{"compound": "BaTa2O6 (barium metatantalate)", "space_group": "P-31m", "method": "r²SCAN", "Cv (T = 50 K) [J/(mol K)]": 44.1, "Cv (T = 100 K) [J/(mol K)]": 82.8, "Cv (T = 200 K) [J/(mol K)]": 137.7, "Cv (T = 298 K) [J/(mol K)]": 171.0, "Cv (T = 600 K) [J/(mol K)]": 207.9, "Cv (T = 1000 K) [J/(mol K)]": 217.8}
{"compound": "Ti2Ni2GaSb", "space_group": "I-42d", "method": "r²SCAN", "Cv (T = 50 K) [J/(mol K)]": 23.4, "Cv (T = 100 K) [J/(mol K)]": 76.8, "Cv (T = 200 K) [J/(mol K)]": 123.6, "Cv (T = 298 K) [J/(mol K)]": 136.8, "Cv (T = 600 K) [J/(mol K)]": 146.4, "Cv (T = 1000 K) [J/(mol K)]": 148.2}
{"compound": "C4H8Li2O8", "space_group": "P-1", "method": "r2SCAN+rVV10", "Cv (T = 50 K) [J/(mol K)]": 37, "Cv (T = 100 K) [J/(mol K)]": 95, "Cv (T = 200 K) [J/(mol K)]": 180, "Cv (T = 298 K) [J/(mol K)]": 244, "Cv (T = 600 K) [J/(mol K)]": 370, "Cv (T = 1000 K) [J/(mol K)]": 444}
{"compound": "PrOs2B2", "space_group": "Fddd", "method": "r²SCAN", "Cv (T = 50 K) [J/(mol K)]": 30.0, "Cv (T = 100 K) [J/(mol K)]": 58.5, "Cv (T = 200 K) [J/(mol K)]": 86.0, "Cv (T = 298 K) [J/(mol K)]": 101.0, "Cv (T = 600 K) [J/(mol K)]": 117.0, "Cv (T = 1000 K) [J/(mol K)]": 122.0}
{"compound": "In2W3O12 (indium(III) tungstate)", "space_group": "Pbcn", "method": "r²SCAN", "Cv (T = 50 K) [J/(mol K)]": 85, "Cv (T = 100 K) [J/(mol K)]": 172, "Cv (T = 200 K) [J/(mol K)]": 269, "Cv (T = 298 K) [J/(mol K)]": 318, "Cv (T = 600 K) [J/(mol K)]": 384, "Cv (T = 1000 K) [J/(mol K)]": 408}
{"compound": "Y2Fe2Si2C", "space_group": "C2/m", "method": "r²SCAN", "Cv (T = 50 K) [J/(mol K)]": 22.4, "Cv (T = 100 K) [J/(mol K)]": 72.1, "Cv (T = 200 K) [J/(mol K)]": 126.0, "Cv (T = 298 K) [J/(mol K)]": 147.7, "Cv (T = 600 K) [J/(mol K)]": 166.6, "Cv (T = 1000 K) [J/(mol K)]": 171.5}
{"compound": "MgSn3Se4", "space_group": "R-3m", "method": "r2SCAN+rVV10", "Cv (T = 50 K) [J/(mol K)]": 105.6, "Cv (T = 100 K) [J/(mol K)]": 164.0, "Cv (T = 200 K) [J/(mol K)]": 189.6, "Cv (T = 298 K) [J/(mol K)]": 195.2, "Cv (T = 600 K) [J/(mol K)]": 198.4, "Cv (T = 1000 K) [J/(mol K)]": 199.2}
{"compound": "Mg3Se2S", "space_group": "Immm", "method": "r²SCAN", "Cv (T = 50 K) [J/(mol K)]": 31.8, "Cv (T = 100 K) [J/(mol K)]": 87.0, "Cv (T = 200 K) [J/(mol K)]": 127.8, "Cv (T = 298 K) [J/(mol K)]": 139.2, "Cv (T = 600 K) [J/(mol K)]": 147.0, "Cv (T = 1000 K) [J/(mol K)]": 148.8}